DFT results

When the (100) surface of monoclinic InGaO3 (space group C2/m) is calculated with r2SCAN+rVV10, the VBM depth below vacuum is 6.96 eV.

We ran r2SCAN+U on orthorhombic CsNaFeO$_{3}$ (space group Cmcm) and found that its principal EFG component V$_{zz}$ at the Cs site is 15.5 ×10²¹ V/m², its η of the EFG at Cs is 0.01, its Cs quadrupolar coupling constant C$_{Q}$ (absolute value) is 1.29 MHz, its highest Cs NQR frequency is 0.276 MHz, its principal EFG component V$_{zz}$ at the Na site is 0.71 ×10²¹ V/m² and its η of the EFG at Na is 0.82.

We ran r2SCAN+rVV10 on tetragonal YbTe$_{2}$ (space group P4/nmm) and found that its minimum Te–Te interatomic distance is 3.07 Å and its first-neighbor distance r(Yb–Te) is 3.15 Å.

We ran HSE on monoclinic C$_{6}$H$_{6}$BrNO$_{2}$ (space group P2$_{1}$/c) and found that its calculated electronic band gap is 3.33 eV.

We ran r²SCAN on triclinic La$_{4}$Bi$_{2}$O$_{9}$ (space group P1) and found that its elastic tensor component C$_{45}$ is 2.2 GPa, its elastic tensor component C$_{46}$ is -2.9 GPa and its elastic tensor component C$_{56}$ is 4.1 GPa.

When trigonal RhGe$_{4}$ (space group P3$_{1}$21) is calculated with LDA, the calculated electronic band gap is 0.00 eV. In experiments on RhGe4 (P3121), the band gap is 0 eV (hexagonal, a metal, no gap).

We ran r2SCAN+D3(BJ) on LaNbS4 (space group I41/a) (remark: doubtful: it includes the strain energy of another functional's geometry) and found that its ΔH$_{f}$ is -1.65 eV per atom.

When Cu7Ag (space group I4/mmm) is calculated with r²SCAN, the dν/dP of the highest-wavenumber mode is 3.6 cm-1/GPa, the mode Grüneisen parameter of the highest-frequency phonon is 2.29, the minimum mode Grüneisen parameter for frequencies at or above 50 cm-1 is 1.96 and the bulk modulus (K) is 152 GPa.